{"compound": "Pd₂RuF₈", "space_group": "C2/m, no. 12", "method": "r²SCAN", "antiferromagnetic transition temperature [K]": 291, "magnetic ordering temperature in the mean-field approximation [K]": 459, "Curie–Weiss temperature [K]": -207, "energy width of the spin-wave spectrum [meV]": 145, "highest magnon speed [km s⁻¹]": 44, "slowest spin-wave velocity vsw [km s⁻¹]": 18}
{"compound": "Cs₂MnP₄O₁₂", "space_group": "P2₁/c, no. 14", "method": "r2SCAN+U", "antiferromagnetic transition temperature [K]": 0.82, "magnetic ordering temperature in the mean-field approximation [K]": 4.0, "Curie–Weiss temperature [K]": -3.9, "energy width of the spin-wave spectrum [meV]": 0.34, "highest magnon speed [km s⁻¹]": 0.19, "slowest spin-wave velocity vsw [km s⁻¹]": 0.07}
{"compound": "BaVF5", "space_group": "P212121", "lab value": "BaVF5 (phase not stated): Néel temperature 20 K (weak ferromagnetic component, magnetisation), Curie-Weiss temperature -45 K (magnetic susceptibility)", "method": "r2SCAN+U", "antiferromagnetic transition temperature [K]": 3.4, "magnetic ordering temperature in the mean-field approximation [K]": 15, "Curie–Weiss temperature [K]": -15, "energy width of the spin-wave spectrum [meV]": 3.8, "highest magnon speed [km s⁻¹]": 1.4, "slowest spin-wave velocity vsw [km s⁻¹]": 0.31}
{"compound": "In2IrO6", "space_group": "Pnnm", "method": "r²SCAN", "antiferromagnetic transition temperature [K]": 61, "magnetic ordering temperature in the mean-field approximation [K]": 249, "Curie–Weiss temperature [K]": -258}
{"compound": "Ba₂CrHfO₆", "space_group": "I4/mmm, no. 139", "method": "r2SCAN+U", "antiferromagnetic transition temperature [K]": 36, "magnetic ordering temperature in the mean-field approximation [K]": 49, "Curie–Weiss temperature [K]": -52, "energy width of the spin-wave spectrum [meV]": 15, "highest magnon speed [km s⁻¹]": 7.6, "slowest spin-wave velocity vsw [km s⁻¹]": 5.3}
{"compound": "AcFeN₂", "space_group": "P3₁21, no. 152", "method": "r²SCAN", "antiferromagnetic transition temperature [K]": 1530, "magnetic ordering temperature in the mean-field approximation [K]": 2270, "Curie–Weiss temperature [K]": -2000, "energy width of the spin-wave spectrum [meV]": 316, "highest magnon speed [km s⁻¹]": 110}
{"compound": "Sr₄AlRuO₈", "space_group": "Cmmm, no. 65", "method": "r²SCAN", "antiferromagnetic transition temperature [K]": 40, "magnetic ordering temperature in the mean-field approximation [K]": 97, "Curie–Weiss temperature [K]": -100, "energy width of the spin-wave spectrum [meV]": 17, "highest magnon speed [km s⁻¹]": 10}
{"compound": "CuCrZrS4", "space_group": "Cm", "method": "r²SCAN", "antiferromagnetic transition temperature [K]": 34, "magnetic ordering temperature in the mean-field approximation [K]": 99, "Curie–Weiss temperature [K]": 55, "energy width of the spin-wave spectrum [meV]": 34, "highest magnon speed [km s⁻¹]": 3.8}
{"compound": "CsUIrO6", "space_group": "Imma", "method": "r²SCAN", "antiferromagnetic transition temperature [K]": 154, "magnetic ordering temperature in the mean-field approximation [K]": 384, "Curie–Weiss temperature [K]": -133, "energy width of the spin-wave spectrum [meV]": 270, "highest magnon speed [km s⁻¹]": 140, "slowest spin-wave velocity vsw [km s⁻¹]": 29}
{"compound": "SrLa₂Cu₂O₆", "space_group": "I4/mmm, no. 139", "method": "r²SCAN", "antiferromagnetic transition temperature [K]": 273, "magnetic ordering temperature in the mean-field approximation [K]": 450, "Curie–Weiss temperature [K]": -282, "energy width of the spin-wave spectrum [meV]": 519, "highest magnon speed [km s⁻¹]": 170}
{"compound": "GdBiO₃", "space_group": "Cm, no. 8", "method": "r²SCAN", "antiferromagnetic transition temperature [K]": 1.8, "magnetic ordering temperature in the mean-field approximation [K]": 2.8, "Curie–Weiss temperature [K]": -2.7, "energy width of the spin-wave spectrum [meV]": 0.21, "highest magnon speed [km s⁻¹]": 0.093, "slowest spin-wave velocity vsw [km s⁻¹]": 0.05}
{"compound": "YFeF₆", "space_group": "Fm3̄m, no. 225", "method": "r2SCAN+U", "antiferromagnetic transition temperature [K]": 6.1, "magnetic ordering temperature in the mean-field approximation [K]": 8.3, "Curie–Weiss temperature [K]": -10, "energy width of the spin-wave spectrum [meV]": 0.95}